{"formula": "ZrMgTeO6", "sg": "P312, #149", "case": "(11-20)-plane biaxial strain: +1%", "xc": "HSE06", "cell length a [Å]": 5.288, "length of lattice vector c [Å]": 4.578, "theoretical density [g/cm^3]": 5.123, "mean NN distance [Å]": 1.973, "d_min(Mg–first shell) [Å]": 2.198, "longest Mg bond length in the first coordination shell [Å]": 2.264}
{"formula": "tetragonal InGaSb2(100) [zincblende (110)]/cubic gallium nitride (110)", "xc": "r2SCAN+rVV10", "work of separation (WoS) [J/m^2]": 1.06, "shortest distance across the interface [Å]": 2.03, "interface dipole Δ [eV]": 0.13}
{"formula": "CoCdTl2F6", "sg": "R-3m, #166", "xc": "r2SCAN+U", "valence-band hole effective mass within the ab plane [m_e]": 37}
{"formula": "CrAlGa2O6", "sg": "R3, #146", "xc": "r2SCAN+U and HSE06", "frequency of the strongest IR mode [cm^-1]": 526, "intensity of the strongest IR band [km/mol]": 2540, "total intensity of the IR-active modes [km/mol]": 7870, "maximum polar-mode LO frequency ω_LO [cm^-1]": 776}
{"formula": "double perovskite OsCuBa2O6", "case": "double counting: following, kelvin: 600", "xc": "r2SCAN+DMFT at 600 K, paramagnetic", "gap in the paramagnetic DMFT spectral function [eV]": 0.0, "largest long-time local moment (z component, paramagnetic DMFT) [μ_B]": 0.86, "maximum DMFT instantaneous local moment √⟨m_z²⟩ [μ_B]": 0.96}
{"formula": "Ag2Pd3Ca8", "sg": "Cmmm, #65", "xc": "r2SCAN", "Pd 4d PDOS per atom integrated over occupied states": 9.7, "DOS-weighted average of E − E_F over occupied Pd 4d states [eV]": -2.96, "Ag 4d PDOS per atom integrated over occupied states": 9.9, "DOS-weighted average of E − E_F over occupied Ag 4d states [eV]": -5.25}
{"formula": "double perovskite BiSmSr2O6", "xc": "HSE06", "remark": "4f levels left out", "calculated bandgap energy [eV]": 3.66}
{"formula": "ZnY2As2Se", "sg": "Pnma, #62", "xc": "r2SCAN+rVV10", "net magnetization [μB per atom]": 0.00}
{"formula": "ZnNi9Nb2", "sg": "P4/mmm, #123", "xc": "r2SCAN", "ħω_p (intraband, unscreened) [eV]": 2.20, "unscreened plasma energy (minimum over polarisation directions) [eV]": 1.85, "lowest plasmon energy ħω_pl [eV]": 15.82, "α_s (opaque sample) [%]": 35, "daylight transmission at 10 nm thickness [%]": 11, "width of the photon-energy range with hyperbolic dispersion [eV]": 0.00}
{"formula": "C17H20N2", "sg": "P21", "xc": "r2SCAN+rVV10", "effective hole mass along a direction tilted 2° from the normal to the b–c plane [m_e]": 11, "hole effective mass along the b axis [m_e]": 17}
{"formula": "ordered Cs1.5K0.5MnBr4", "sg": "P-3m1, #164", "xc": "r2SCAN+U+rVV10", "average net Bader charge per Cs atom [e]": 0.87, "average net Bader charge per K atom [e]": 0.82, "average net Bader charge per Mn atom [e]": 1.30, "average net Bader charge per Br atom [e]": -0.76}
{"formula": "Zr3Al", "sg": "I4/mmm", "case": "(114) surface", "xc": "r2SCAN", "surface energy γ [J/m^2]": 1.84}
{"formula": "YSc6Te8", "sg": "Fm-3m", "xc": "r2SCAN+rVV10", "elastic stiffness constant C11 [GPa]": 146, "elastic stiffness constant C12 [GPa]": 18.6, "elastic stiffness constant C44 [GPa]": 26.6}
{"formula": "ZrP2S8", "sg": "P-4n2", "xc": "r2SCAN+rVV10", "valence-band separation E_v1 − E_v2 [eV]": 0.00}
{"formula": "Sn2Zr4CN", "sg": "P-3m1, #164", "xc": "r2SCAN", "interband ε_2 at 0.5 eV": 49, "interband ε_2 at 0.75 eV": 34, "interband ε_2 at 1 eV": 30, "interband ε_2 at 1.25 eV": 21, "interband ε_2 at 1.5 eV": 16, "interband ε_2 at 2 eV": 15}
{"formula": "Ga3CuP2Se2", "sg": "P-4m2, #115", "xc": "r2SCAN+rVV10", "theoretical density [g/cm^3]": 4.92, "energy above the lowest-energy combination of other phases [meV/atom]": 8, "cohesive energy [eV atom⁻¹]": 3.75}